[r²SCAN+rVV10] P4O7Se (space group P-1, No. 2): unit-cell volume = 374.4 Å³, number of atoms in the cell = 24, volume per atom = 15.60 Å³
[DFT (PBEsol)] MgHg3Te4 (space group P-4m2, No. 115): unit-cell volume = 274.5 Å³, number of formula units Z = 1, volume per atom = 34.31 Å³
[DFT (PBE)] Ag2MnTeO6 (space group Imm2, No. 44): unit-cell volume (40 atoms) = 519.2 Å³, volume per atom = 12.98 Å³
[DFT (PBEsol)] Ba2LaNbO6 (space group C2/m, No. 12): unit-cell volume (20 atoms) = 316.3 Å³, volume per atom = 15.82 Å³
[TM] Pt5Cd (space group Cmmm, No. 65): unit-cell volume = 186.6 Å³, number of atoms in the cell = 12
[r2SCAN meta-GGA] Mg2Ni3Ge (space group R-3m, No. 166): unit-cell volume (hexagonal axes) = 241.9 Å³, number of formula units Z = 3
[PET-OMat-S (machine-learned potential)] ScGe2TaS6 (space group Fm-3m, No. 225): unit-cell volume = 915.5 Å³, number of formula units Z = 4
[mBEEF] NiAlSn (space group F-43m, No. 216): unit-cell volume (12 atoms) = 201.8 Å³